Calculated properties

r2SCAN run on La8Ag2In in C2/m finished: average Bader charge of La = 0.58 e, average Bader charge of Ag = -1.46 e, average Bader charge of In = -1.73 e
r2SCAN+rVV10 run on C₁₄H₁₄B₂CuN₂O₈S₄ in P1̄ finished: average Bader charge of S = -0.18 e
r2SCAN run on Ga₅As₃S₃ in Pmm2 finished: average Bader charge of Ga = 0.99 e, average Bader charge of As = -0.77 e, average Bader charge of S = -0.88 e
r2SCAN run on SrCaCuGeSi2 in Fmmm finished: average Bader charge of Sr = 1.38 e, average Bader charge of Ca = 1.41 e, average Bader charge of Cu = -0.51 e, average Bader charge of Ge = -1.04 e, average Bader charge of Si = -0.62 e
r2SCAN+rVV10 run on TlBS₂ in R3̄c finished: average Bader charge of Tl = 0.64 e, average Bader charge of B = 1.77 e, average Bader charge of S = -1.21 e
r2SCAN run on SmZn₃P₃ in P6₃/mmc finished: average Bader charge of Sm = 1.73 e, average Bader charge of Zn = 0.66 e, average Bader charge of P = -1.24 e
r2SCAN run on Zr₆NbAu in I4/mmm finished: average Bader charge of Zr = 0.41 e, average Bader charge of Nb = -0.59 e, average Bader charge of Au = -1.89 e
r2SCAN run on Ni₇In₂GaAs₂ in C2/m finished: average Bader charge of Ni = -0.13 e, average Bader charge of In = 0.49 e, average Bader charge of Ga = 0.43 e, average Bader charge of As = -0.23 e
r2SCAN+rVV10 run on Sr₃Rh₂Pd₂Sb₄ in P3̄m1 finished: average Bader charge of Sr = 1.42 e, average Bader charge of Rh = -0.57 e, average Bader charge of Pd = -0.86 e, average Bader charge of Sb = -0.35 e
r2SCAN run on YMgCuGa in F4̄3m finished: average Bader charge of Y = 1.49 e, average Bader charge of Mg = 1.53 e, average Bader charge of Cu = -1.32 e, average Bader charge of Ga = -1.70 e
r2SCAN+U run on ordered Na₂.₅Li₀.₅FeCO₇P in Pm finished: average Bader charge of Na = 0.89 e, average Bader charge of Li = 0.91 e, average Bader charge of Fe = 1.50 e, average Bader charge of C = 2.35 e, average Bader charge of P = 3.86 e, average Bader charge of O = -1.49 e
r2SCAN run on Mg₈PdSi₂ in C2/m finished: average Bader charge of Mg = 1.42 e, average Bader charge of Pd = -4.61 e, average Bader charge of Si = -3.36 e